DFT results

Q: What does r²SCAN give for EuNi2SiP (I4mm)?
A: The magnetic moment is 0.00 μB/formula unit.

Task: estimate the r2SCAN+rVV10 result for Y₂Cu₂Zn (No. 71) (remark: the magnetic order is undecided).
Answer: total magnetic moment 0.37 μB per formula unit

Task: estimate the r2SCAN+D4 result for SCl6 (I-4).
Answer: net moment 0.00 μB/formula unit

Q: What does rev-vdW-DF2 give for Mg₂Ru₂O₈ClF (No. 8) (remark: another spin order may be lower)?
A: The net magnetic moment is 2.02 μB/formula unit.

Q: What does AM05 give for CsCl-type MnRh (remark: other calculations of this phase find no net moment)?
A: The total spin moment is 4.04 μB per formula unit.

Q: What does r2SCAN+U give for CoInGaO₄ (No. 160)?
A: The total spin moment is 0.00 μB/formula unit.

Task: estimate the r2SCAN+rVV10 result for Ag₇Sn (No. 225).
Answer: magnetic moment 0.00 μB per formula unit

Task: estimate the HSE06+D3(BJ)-ATM result for TiVO4 (Pmn21).
Answer: total spin moment 1.00 μB/formula unit

Task: estimate the TASK result for Mn₃FeCo₂Ni₂ (No. 21) (remark: another spin order may be lower).
Answer: net magnetic moment 18.20 μB per formula unit

Q: What does PBEsol+SOC give for CuP₂VS₆ (No. 13) (remark: not the ground state)?
A: The magnetic moment is 2.02 μB/formula unit.

Q: What does r²SCAN give for FePdF5 (Pnna)?
A: The net moment is 0.00 μB/formula unit.

Task: estimate the PBEsol+SOC result for Co₃Pd₅ (No. 123).
Answer: net magnetic moment 7.39 μB per formula unit

Task: estimate the r²SCAN result for LaNi3Be2 (P6/mmm).
Answer: net moment 0.00 μB/formula unit

Q: What does PBEsol give for BaLaFeBiO₆ (No. 8)?
A: The magnetic moment is 4.00 μB per formula unit.

Q: What does r2SCAN+rVV10 give for Al₅As₃S₃ (No. 33)?
A: The magnetic moment is 0.00 μB per formula unit.

Task: estimate the HSE06+D3 result for SrIn₂P₂ (No. 166).
Answer: magnetic moment 0.00 μB/formula unit

Q: What does r²SCAN give for K₂Nb₃F₉ (No. 12)?
A: The total spin moment is 0.00 μB/formula unit.

Q: What does PBEsol give for Pt₃Fe (No. 166) (remark: another spin order may be lower)?
A: The total spin moment is 3.57 μB/formula unit.

Q: What does HSEsol give for Ba₃PtZrSe₂S₄ (No. 9)?
A: The net magnetic moment is 0.00 μB per formula unit.

Task: estimate the r2SCAN+D4 result for Sb4Te (R-3m).
Answer: net magnetic moment 0.00 μB per formula unit

Task: estimate the r2SCAN+rVV10 result for α-B2O3 (P3121).
Answer: total spin moment 0.00 μB/formula unit

Task: estimate the r2SCAN+rVV10 result for K₂Zn₂₁Se₂₂ (No. 6).
Answer: magnetic moment 0.00 μB per formula unit

Q: What does r²SCAN give for Ni₆Si₂B (No. 189)?
A: The magnetic moment is 0.00 μB/formula unit.

Task: estimate the r²SCAN result for Nb₇Ge₃ (No. 140).
Answer: net moment per formula unit 0.00 μB

Task: estimate the vdW-DF3-opt2 result for Zr₂BCl₂ (No. 166).
Answer: total spin moment 0.00 μB per formula unit

Q: What does r²SCAN give for CrSn (No. 19)?
A: The magnetic moment is 0.00 μB per formula unit.

Task: estimate the optB86b-vdW result for iron orthogermanate (Fe₂GeO₄) (No. 227).
Answer: magnetic moment 8.00 μB per formula unit

Task: estimate the r2SCAN+rVV10 result for Al3O4F (P-1).
Answer: total spin moment per formula unit 0.00 μB

Q: What does r²SCAN give for Ag₂Co₂Ge₂O₇ (No. 40)?
A: The magnetic moment per formula unit is 0.00 μB.

Task: estimate the vdW-DF-C09 result for Hf2ReMn3 (R-3m) (remark: another spin order may be lower).
Answer: magnetic moment 3.05 μB/formula unit

Task: estimate the r²SCAN result for NaAlSiO4 (P21/m).
Answer: magnetic moment per formula unit 0.00 μB

Q: What does r2SCANh give for FePS3 (C2/m)?
A: The total magnetic moment is 4.0 μB per formula unit.